Q: What does r²SCAN give for CdSnSr [No. 189]?
A: The conventional cell volume (Z = 3) is 263.0 Å³.

Q: What does r2SCAN+rVV10 give for As2Mn5Pt [No. 139]?
A: The conventional cell volume is 496.0 Å³ and the number of atoms in the cell is 32.